DFT results

MgGaSn2 intermetallic (P4/mmm)
functional: r²SCAN
permittivity at 633 nm (ε1): -34
permittivity at 633 nm (ε2): 19

InB3N2P2, two-dimensional crystal
functional: HSE06
mean distance to the nearest neighbour: 1.649 Å
height between the outermost atoms: 3.766 Å
lattice constant a: 3.112 Å
lattice constant b: 5.344 Å
mean distance from the In site to its 2 nearest neighbours: 2.044 Å

Sm2(CN2)3 (C2/m)
functional: r²SCAN
electron mass (normal to the ab plane): 0.32 m_e
electron mass (along b): 2.7 m_e
electron mass (along a): 4.8 m_e

Y3NS2 (P-3m1)
functional: r²SCAN
elastic constant (C11): 204 GPa
elastic constant (C12): 63.5 GPa
elastic constant (C13): 80.7 GPa
elastic constant (C33): 181 GPa
elastic constant (C44): 93.0 GPa
elastic constant (C14): 22.3 GPa

titanium sulfide TiS5 (Cmcm)
functional: r2SCAN+D4
volume: 20 Å³ per atom

C14H9ClF2O2S (P-1)
functional: r2SCAN+rVV10
hole mass (at 3° from a): 16 m_e

MgZn2(AsO4)2 (P21/c), As_Mg center, defect formation energy minimized over growth conditions
functional: r2SCAN with HSE06 band edges
remark: further charges may be stable
formation energy with Fermi level at valence band top (charge +1): -1.08 eV

Ge2As2Se5 (P-3m1)
functional: vdW-DF-cx
volume: 22 Å³ per atom

Ba6FeCoC8 (P-1)
functional: HSE06
calculated band gap: 0.0 eV

calcium yttrium copper telluride CaYCuTe3 (P21/m)
functional: r2SCAN+rVV10
elastic constant (C44): 20.4 GPa
elastic constant (C55): 19.6 GPa
elastic constant (C66): 31.6 GPa
elastic constant (C15): -2.8 GPa
elastic constant (C25): -2.3 GPa
elastic constant (C35): 2.8 GPa

CaCrSiO5 (C2/c)
functional: r2SCAN+U
electron density of states mass: 4.2 m_e
effective density of conduction states at 300 K: 2.2e+20 per cm³
distance to the next conduction band of its spin: 0.01 eV
distance to the conduction bottom of the other spin: 2.03 eV
hole mass: 0.45 m_e
hole density of states mass: 1.8 m_e

hafnium telluride HfTe (Pnma)
functional: r²SCAN
colour CIELAB (L*): 71
colour CIELAB (a*): -2
colour CIELAB (b*): 1
colour CIELAB (C*): 2

magnesium gallium tin arsenide MgGa2SnAs4 (I-42m), (101) facet, terminated by a half-occupied layer of Mg over As, from the bulk band edges
functional: r2SCAN+rVV10
surface ionization energy: 4.8 eV

Y2NiCu intermetallic (Amm2), (011) facet, terminated by a half-occupied layer of Y over Y and Ni
functional: r²SCAN
work function: 2.9 eV

LiMgNi2Ti8N12 (C2/m), u: 8.1, double counting: fixed, bands: pbesol, kelvin: 600
functional: PBEsol+DMFT at 600 K with U = 8.1 eV and a fixed double counting
magnetic ions' share of the states at the poorer edge of the gap by DMFT, taken as 0 if there is no gap or a wide band sets it: 0.00 %

gallium platinum nickel nitride Ga2PtNiN (P4/mmm), under an applied pressure of 10 GPa
functional: r²SCAN
volume: 12 Å³ per atom

magnesium aluminum sulfide Mg2Al2S5 (P-3m1), Si_Al center
functional: r2SCAN+rVV10 with HSE06 band edges
zero phonon line (hole capture at charge -1): 1.62 eV
relaxation energy (hole capture at charge -1): 0.99 eV
mean phonon energy (hole capture at charge -1): 37 meV
lower bound on the Huang Rhys factor (hole capture at charge -1): 27.0
classical barrier to nonradiative capture (hole capture at charge -1): 0.10 eV
emission peak if radiative (hole capture at charge -1): 0.63 eV

WN(10-10)/RbH(100) stack
functional: r2SCAN+rVV10
remark: this method failed a lab check: work of separation
work of separation: 0.366 J/m²

Ba2TiMnSe6 (P-3m1), +1.5% biaxial strain in the (0001) plane
functional: r²SCAN
remark: not the ground state
lattice constant a: 7.156 Å
lattice constant c: 6.011 Å
density: 5.303 g/cm³
mean distance to the nearest neighbour: 2.709 Å
shortest distance from Ti to its first shell of neighbours: 2.556 Å
longest distance from Ti to its first shell of neighbours: 2.556 Å

yttrium scandium telluride YScTe2 (R-3m)
functional: r2SCAN+rVV10
unscreened plasma energy of free electrons: 5.05 eV
lowest plasmon: 16.26 eV
plasmonic quality −ε1/ε2 at 633 nm: 0.60
sunlight absorbed by an opaque piece: 46 %
daylight through a 10 nm film: 79 %
width of hyperbolic range: 0.00 eV

Sc2NiGeSi (C2/m)
functional: r²SCAN
magnetisation: 0.084 T
spin polarisation at Fermi level: 31 %

CsBBr4 (Cmcm)
functional: r2SCAN+SOC
r2SCAN gap with the coupling: 5.08 eV

sodium cerium cobalt fluoride Na2CeCo3F12 (R-3m)
functional: r2SCAN+U
net magnetic moment: 0.2 μB per atom

gold indium gallium selenide Au2InGaSe4 (I-42m)
functional: SevenNet-l3i5 (machine-learned potential)
volume: 28 Å³ per atom